Calculated properties

Q: What does r2SCAN+SOC give for tetragonal Ca$_4$La$_4$IrRu (space group I4/mmm) (+1% biaxial strain parallel to (001))?
A: The density of states N(E) averaged over approximately E$_F$ ± 0.2 eV is 0.779 states/eV per atom.